Q: What does PBEsol+DMFT give for titanium monoselenide (TiSe) [P-6m2, No. 187] (on the lattice of TiS)?
A: The electronic heat capacity coefficient γ is 0.864 mJ/(mol K²).

Q: What does r²SCAN give for Ba2O(SO4) [C2/m, No. 12]?
A: The vibrational entropy (50 K) is 33.6 J/(mol K), the vibrational entropy (100 K) is 84.0 J/(mol K), the vibrational entropy (200 K) is 157.6 J/(mol K), the vibrational entropy (298 K) is 212.0 J/(mol K), the vibrational entropy (600 K) is 326.4 J/(mol K) and the vibrational entropy (1000 K) is 421.6 J/(mol K).

Q: What does r²SCAN+rVV10 give for La4SbAs2S [Imma, No. 74]?
A: The energy above hull is 34 meV/atom, the cohesive energy is 5.52 eV/atom, the states at Fermi level is 0.29 per eV per atom, the unenhanced Sommerfeld coefficient is 5.52 mJ/(mol K²), the density is 5.99 g/cm³ and the formation energy with spin-orbit coupling is -1.907 eV/atom.

Q: What does r²SCAN give for Ag3ZnGa [C2/m, No. 12]?
A: The energy above hull is 85 meV/atom, the cohesive energy is 2.53 eV/atom, the states at Fermi level is 0.28 per eV per atom, the unenhanced Sommerfeld coefficient is 3.30 mJ/(mol K²) and the density is 8.73 g/cm³.